Computed values

At the r2SCAN, for the best-conducting or the mean polarisation level, HfNiGa [P-62m] (remark: above a zero of ε1 at 0.86 eV that is too damped to count) shows a lowest plasmon energy for the most conductive or the average polarisation of 17.03 eV.

At the r2SCAN level, LaCeOs2P2O2 [P4mm] shows an abs(m_spin) on Ce (SOC) of 0.63 μB.

At the r2SCAN level, amorphous Mo-Cu-Zr (23 at.% Cu and 19 at.% Zr, balance Mo) (remark: a learned potential made the glass; not converged) shows a Seebeck coefficient at 300 K of 2.9 μV K⁻¹.

According to r2SCAN+rVV10, aluminum monotelluride (AlTe) [C2/m] (at 300 K) has a 50% thermal conductivity accumulation frequency at 100 nm grain size of 52 1/cm and a 90% thermal conductivity accumulation frequency at 100 nm grain size of 91 1/cm.

According to r2SCAN + spin-orbit coupling, electrons in GaAl3Sb4 [P-43m] (remark: The undoped crystal's own electrons and holes change the coefficient by 10 μV/K or more up to 10¹⁸ per cm³ at 900 K, and the second set's often at heavier doping and lower temperature too. Those values hang on the gap, and on giving electrons and holes the same relaxation time. r2SCAN usually makes a gap too narrow. HSE06 gives these bands a gap of 0.90 eV) has a peak relaxation-time-normalized power factor at 300 K with S at least 100 μV K⁻¹ in absolute value of 1.4 ×10¹⁰ W/(m K² s) and a peak relaxation-time-normalized power factor at 600 K with S at least 100 μV K⁻¹ in absolute value of 5.9 ×10¹⁰ W/(m K² s).

At the r2SCAN level, the (010) surface of KMnF4 [P21/c] (3.8 Å film) shows a net magnetic moment μ of 0.67 μB/atom.

According to r2SCAN, α-magnesium sulfate (at 300 K) has an a-axis lattice thermal conductivity of a single 100 nm grain of 10 W/m·K, an intragrain lattice thermal conductivity along b for a grain size of 100 nm of 5.4 W/m·K and a single-grain lattice thermal conductivity κl (c axis, 100 nm grain) of 5.7 W/m·K.

According to r2SCAN, Pd3PtAg2S6 [P-3m1] (at 4 GPa) has a min. optical phonon freq. at Γ (imag. as negative) of 65.93 1/cm.